Simulation summary

DFT-r2SCAN run on Fe3Zr2Sc (space group P4/mmm, #123) finished: largest magnetic moment from the spin density integrated over an atomic sphere = 2.02 Bohr magnetons
r2SCAN+rVV10 run on CsCeTe2 (space group R-3m) finished: largest magnetic moment from the spin density integrated over an atomic sphere = 1.05 Bohr magnetons
DFT-r2SCAN run on CrY2B6 (space group Pbam, #55) finished: largest magnetic moment from the spin density integrated over an atomic sphere = 1.95 Bohr magnetons, altermagnetic stabilisation energy, min E_other − min EAM = -28 meV per magnetic atom
r2SCAN+U run on poitevinite (CuSO4·H2O) finished: largest magnetic moment from the spin density integrated over an atomic sphere = 0.77 Bohr magnetons